DFT results

compound & space group & method & result \\
\hline
ScNbCo & C2/m & DFT-r2SCAN & density of states at the Fermi level 0.73 per eV per atom \\
Hf$_{2}$In$_{5}$ & P4/mbm, no. 127 & DFT-r2SCAN & free-carrier plasma frequency 3.37 eV; r.m.s. Fermi speed 4.79 ×10⁵ m/s; ρ$_{0λ}$ product 22.0 ×10⁻¹⁶ Ω m²; lowest free-carrier plasma energy 2.16 eV; maximum plasma energy ħω_p 4.97 eV; product of resistivity and electron mean free path along the most favourable axis 10.4 ×10⁻¹⁶ Ω m² \\
Ti$_{8}$AuSn$_{2}$ & C2/m, no. 12 & DFT-r2SCAN & free-carrier plasma frequency 1.74 eV; r.m.s. Fermi speed 1.79 ×10⁵ m/s; ρ$_{0λ}$ product 31.5 ×10⁻¹⁶ Ω m²; lowest free-carrier plasma energy 1.24 eV; maximum plasma energy ħω_p 2.06 eV; product of resistivity and electron mean free path along the most favourable axis 23.3 ×10⁻¹⁶ Ω m² \\
Rb$_{3}$TaSe$_{4}$ & I$\bar{4}$3m, no. 217 & DFT-PBEsol & mean atomic volume 34.8 A^3/atom \\